Bi$_{2}$O$_{2}$S (P$\bar{3}$m1, trigonal), -2% biaxial strain in the (0001) plane by GGA-PBEsol → min. optical phonon freq. at Γ (imag. as negative) 72.93 1/cm
massicot (PbO), p-type carriers by HSE06 with spin–orbit coupling → maximum S²σ/τ at 300 K 19 ×10¹⁰ W/(m K² s), maximum S²σ/τ at 600 K 40 ×10¹⁰ W/(m K² s), maximum S²σ/τ at 900 K 55 ×10¹⁰ W/(m K² s)
C$_{12}$H$_{9}$N$_{2}$O$_{5}$PV (P2$_{1}$/m, monoclinic) by HSE → calculated electronic band gap 3.0 eV
BaCaTiF$_{7}$ (P2$_{1}$/c, monoclinic) by r²SCAN+U → net magnetization 0.1 μB per atom
CaIn$_{2}$Se$_{4}$ (Cmcm, orthorhombic) by r²SCAN+rVV10 → calculated direct gap E$_{g}$^dir 0.78 eV
Sr$_{2}$PdAu$_{3}$Sb$_{4}$ (P$\bar{4}$m2, tetragonal) by r²SCAN+rVV10 → unscreened free-electron (Drude) plasma energy 3.80 eV, minimum unscreened ħω_p over polarizations 3.24 eV, lowest plasmon energy 12.16 eV, fraction of incident sunlight absorbed by an opaque specimen 46 %, daylight transmittance of a 10 nm film 31 %, spectral width of the indefinite-permittivity range 0.14 eV
orthorhombic LaScO3 (Pnma), Mg on Sc's site by DD-RSH-CAM → transition level ε(+/-) measured from the VBM 1.44 eV, transition level ε(+/-) measured down from the CBM 5.78 eV
La2MgRh4Sb3 (P-4m2) by r²SCAN → shear modulus 32.6 GPa, Young's modulus 89.7 GPa, Poisson's coefficient ν 0.37, density 8.45 g/cm3, K 118 GPa, universal anisotropy index (5G_V/G$_{R}$ + K$_{V}$/K$_{R}$ − 6) 0.87
Ba$_{2}$PO$_{3}$N (Pnma, orthorhombic) by r²SCAN → density 5.44 g/cm3, energy relative to competing phases -69 meV/atom, cohesive energy of the solid 5.56 eV atom⁻¹
La$_{6}$MoO$_{12}$ (R$\bar{3}$, rhombohedral), n-type carriers by r²SCAN with spin–orbit coupling (remark: The electrons are so heavy that they may hop rather than move in bands, which the calculation assumes) → thermoelectric power at 300 K and a carrier density of 1e+18 cm⁻³ -756 μV K⁻¹, thermoelectric power at 300 K and a carrier density of 1e+19 cm⁻³ -558 μV K⁻¹, thermoelectric power at 300 K and a carrier density of 1e+20 cm⁻³ -359 μV K⁻¹, thermoelectric power at 300 K and a carrier density of 1e+21 cm⁻³ -153 μV K⁻¹
SrBe2N2 (I4/mcm), N vacancy by HSE (remark: further charges may be stable) → transition level ε(3+/2+) measured from the VBM 0.41 eV, transition level ε(3+/2+) measured down from the CBM 2.65 eV, transition level ε(2+/+) measured from the VBM 0.96 eV, transition level ε(2+/+) measured down from the CBM 2.11 eV, transition level ε(+/0) measured from the VBM 3.02 eV, donor ionization energy (+/0) 0.04 eV
Gd$_{3}$GaN (Pm$\bar{3}$m, cubic) by r²SCAN → lightness in the CIE L*a*b* color space 78, CIE 1976 a* coordinate -6, CIELAB b* (+ yellow, − blue) 5, C* (CIELAB color) 8
diamond cubic Si (Fd-3m), Fe on Si's site, in the growth that favours it most by r²SCAN with HSE06 band edges (remark: further charges may be stable) → formation energy E$_{f}$ of the defect with charge 0 for a Fermi level at the top of the valence band 3.38 eV, formation energy E$_{f}$ of the defect with charge -1 for a Fermi level at the top of the valence band 4.12 eV, formation energy E$_{f}$ of the defect with charge -2 for a Fermi level at the top of the valence band 5.48 eV
Zr$_{2}$Co$_{2}$Ni (C2/c, monoclinic) by r²SCAN → shortest Co–Co bond length 2.29 Å, nearest-neighbour Co–Ni distance 2.42 Å, nearest-neighbour Zr–Co distance 2.63 Å
Li2MgHgF6 (P4/mmm) by PBEsol+D3(BJ) (remark: doubtful: the gap is so narrow that the bands may be crossed or inverted) → calculated minimum direct energy gap 3.881 eV
inverse Heusler Fe$_{2}$CoSi (F$\bar{4}$3m, cubic), (100) surface plane, FeCo termination above FeSi by r²SCAN → vacuum work function 3.9 eV